DFT results

Calculations on alpha-O in C2/m with PBEsol+SOC yield a largest single-site spin moment (m$_{max}$) of 0.806 μB and a magnitude of the largest atomic orbital magnetic moment of 0.001 μB.